First-principles data

monoclinic Sc4SiAsTe2 (space group No. 10) / DFT-r2SCAN / Sc–Si nearest-neighbor distance 2.68 angstrom / Sc–As nearest-neighbor distance 2.73 angstrom / Sc–Te nearest-neighbor distance 2.96 angstrom